{"formula": "palladium (Pd)", "xc": "DFT-PBE", "remark": "doubtful", "density of states within about 0.4 eV of the Fermi energy [states/eV per atom]": 1.669}
{"formula": "Co2Ni2SiGe3", "sg": "Pm", "case": "1 + 1 superlattice", "xc": "DFT (LDA)", "density of states within about 0.4 eV of the Fermi energy [states/eV per atom]": 0.422}
{"formula": "ordered Ta0.5Nb0.5SSe", "sg": "P3m1", "case": "2/2 SL", "xc": "optB88-vdW", "remark": "doubtful", "density of states within about 0.4 eV of the Fermi energy [states/eV per atom]": 0.676}
{"formula": "Nb2WCN2", "sg": "P3m1", "case": "neutral V_C center, calculated in a cell of 24 atoms", "xc": "DFT (r2SCAN)", "density of states within about 0.4 eV of the Fermi energy [states/eV per atom]": 0.320}
{"formula": "Li3Ga2", "sg": "R-3m", "case": "neutral V_Ga center, calculated in a cell of 35 atoms", "xc": "DFT (r2SCAN)", "density of states within about 0.4 eV of the Fermi energy [states/eV per atom]": 0.231}
{"formula": "Zr4NbN5", "sg": "C2/m", "case": "O_N center (next to 6 Zr), O doping level: 10%", "xc": "DFT (r2SCAN)", "remark": "doubtful: the cells may differ in a second way, such as a distortion that only some of them made, so their differences needn't come from the stated change", "density of states within about 0.4 eV of the Fermi energy [states/eV per atom]": 0.295}
{"formula": "TaSnS2", "sg": "P63/mmc", "xc": "DFT-PBEsol", "density of states within about 0.4 eV of the Fermi energy [states/eV per atom]": 0.294}
{"formula": "TaMo", "sg": "P4/nmm", "case": "2/2 SL", "xc": "DFT (r2SCAN)", "density of states within about 0.4 eV of the Fermi energy [states/eV per atom]": 0.617, "direction-averaged ω_p [eV]": 7.452, "intraband plasma frequency ω_p (E ∥ ab) [eV]": 7.646, "c-axis Drude plasma frequency [eV]": 7.051, "direction-averaged ρλ [10⁻¹⁶ Ω m²]": 7.218, "product of resistivity and electron mean free path in the ab plane [10⁻¹⁶ Ω m²]": 6.839}